KFe2O4 (No. 82); r²SCAN+U; density 3.15 g/cm³; energy above competing phases 133 meV/atom
PtSnS (No. 29); r²SCAN+rVV10; density 9.94 g/cm³; energy above competing phases -118 meV/atom; cohesive energy 4.90 eV/atom [measured: PtSnS (orthorhombic): density 10.06 g/cm³ (X-ray density)]
Er3Cu4Sn4 (No. 71); DFT-PBE; density 9.03 g/cm³; energy above competing phases 6 meV/atom; states at Fermi level 0.22 per eV per atom
Na5Ir2(HF2)F10 (No. 5); DFT-PBEsol; density 4.52 g/cm³
ilmenite MgTiO3, spin polarization neglected; r²SCAN+rVV10; density 3.93 g/cm³; cohesive energy 6.35 eV/atom [measured: MgTiO3 (R-3): density 3.85 g/cm³]
SrS4 (C2); DFT (r2SCAN); density 2.65 g/cm³; energy above competing phases 129 meV/atom
Gd3Au2In (P-3m1); DFT (r2SCAN); density 10.98 g/cm³; energy above competing phases 50 meV/atom; cohesive energy 4.29 eV/atom; states at Fermi level 0.58 per eV per atom
SrAlBO4 (No. 173); DFT (r2SCAN); density 3.82 g/cm³; cohesive energy 6.37 eV/atom